DFT results

| compound | symmetry | theory | surface energy [J/m²] |
|---|---|---|---|
| BNO4 (120) | Pbcm | r2SCAN+rVV10 | 0.17 |